Simulation summary

crystal; symmetry; functional; volume [Å³ per atom]
GaFeMn₂; Imm2; DFT-r2SCAN; 13.0
AgYS₂; P3m1; r2SCAN+D3(BJ)-ATM; 23.0